r2SCAN meta-GGA predicts that Sc3MgCo8 [R3m] has a unit cell volume (hexagonal axes) of 489.2 Å³ and a number of formula units Z of 3. PET-OMat-S (machine-learned potential) gives cubic CsPbCl3 [Pm-3m] a unit cell volume (Z = 1) of 188.6 Å³ and a volume per atom of 37.71 Å³. PET-OMAD-S (machine-learned potential) gives triclinic Au5Ge [P-1] a conventional cell volume (Z = 1) of 102.8 Å³ and a volume per atom of 17.13 Å³. r2SCAN meta-GGA predicts that monoclinic YSc2O4 [Pm] has a volume of the unit cell of 324.5 Å³ and a number of atoms in the cell of 28. r2SCAN+rVV10 gives cubic K2SiF6 [Fm-3m] a volume of the unit cell (36 atoms) of 500.0 Å³ and a volume per atom of 13.89 Å³. revTPSS predicts that tetragonal CsCaHCl2 [P4/mmm] has a cell volume (5 atoms) of 138.9 Å³. MACE-MPA-0 (machine-learned potential) predicts that orthorhombic Re13Fe3 [Amm2] has a volume of the conventional unit cell (32 atoms) of 458.7 Å³. HSE06 hybrid DFT gives monoclinic Ca4Zn2Cd2As3P [Pm] a unit cell volume of 290.5 Å³ and a number of formula units Z of 1. r2SCAN meta-GGA gives cubic LiAgIn2 [Fm-3m] a unit cell volume of 316.2 Å³ and a number of atoms in the cell of 16. r2SCAN meta-GGA gives cubic NbCo2Pt [Fm-3m] a unit cell volume of 222.7 Å³ and a number of atoms in the cell of 16. r2SCAN+U+rVV10 gives FrTiI3 [C2/m] a unit cell volume (Z = 4) of 813.0 Å³. DFT (PBEsol) gives tetragonal Zr2SiGeO8 [I-4] a cell volume V (24 atoms) of 242.5 Å³. EAM (force field) predicts that Ta2PtAl3 [P63/mmc] (remark: doubtful: it relaxed to a cell whose proportions differ from the given one's by over 8%) has a unit-cell volume of 202.3 Å³, a number of atoms in the cell of 12 and a volume per atom of 16.86 Å³. DFT (PBE) gives Hf6Fe7Ga16 [I4/mmm] a unit cell volume (Z = 2) of 889.7 Å³ and a volume per atom of 15.34 Å³. r2SCAN meta-GGA predicts that cubic ZrTiOs2 [Fm-3m] has a conventional cell volume of 257.6 Å³ and a number of formula units Z of 4. DFT (PBE) predicts that tetragonal Au3In3N2Bi2 [P4mm] has a unit-cell volume of 222.4 Å³ and a number of atoms in the cell of 10. rSCAN predicts that cubic YPdAs [F-43m] has a volume of the conventional unit cell of 255.3 Å³ and a number of atoms in the cell of 12. PET-OMat-S (machine-learned potential) gives Fe4Al3GaGe4 [I4mm] a volume of the conventional unit cell of 346.9 Å³ and a number of formula units Z of 2. r2SCAN meta-GGA predicts that ilmenite AgSbO3 [R-3] has a conventional cell volume (hexagonal axes) of 414.6 Å³, a number of atoms in the cell of 30 and a volume per atom of 13.82 Å³. PET-MAD-S 1.6 (machine-learned potential) gives monoclinic Cd6SSe3Te2 [C2/m] a cell volume V of 584.9 Å³, a number of atoms in the cell of 24 and a volume per atom of 24.37 Å³. r2SCAN+rVV10 gives CuInTeS [R3m] a volume of the unit cell (hexagonal axes, Z = 3) of 306.5 Å³. PET-OMAD-S (machine-learned potential) gives trigonal Ta3B2Si [P-3m1] a volume of the unit cell (6 atoms) of 81.14 Å³. r2SCANh gives LaTaON2 [Fmmm] a unit-cell volume of 522.4 Å³ and a number of formula units Z of 8. r2SCAN meta-GGA gives SrCaTi2O6 [Fm-3m] a unit cell volume of 467.4 Å³ and a number of atoms in the cell of 40. MACE-MPA-0 (machine-learned potential) gives trigonal Ga2InN3 [P-3m1] a unit-cell volume (6 atoms) of 64.58 Å³. DFT (PBEsol) predicts that hexagonal CaGa2 [P63/mmc] has a cell volume V (Z = 2) of 122.2 Å³. HSE06 hybrid DFT gives cubic TlPdF3 [Pm-3m] a volume of the conventional unit cell (Z = 1) of 79.31 Å³. r2SCAN meta-GGA predicts that NaCoPt2O6 [P63/mcm] has a conventional cell volume of 265.4 Å³ and a number of atoms in the cell of 20. HSE06+D3 predicts that rhombohedral InGeSe3 [R-3] has a unit-cell volume (hexagonal axes) of 724.2 Å³ and a number of formula units Z of 6. DFT (PBEsol) gives orthorhombic LaYW2N6 [Amm2] a unit cell volume (20 atoms) of 283.0 Å³. r2SCAN meta-GGA gives tetragonal BaMg2Ge2 [I4/mmm] a cell volume (Z = 2) of 246.6 Å³. DFT (PBEsol) gives orthorhombic ScV2Ni2N5 [Cmmm] a unit-cell volume of 273.8 Å³ and a number of atoms in the cell of 20.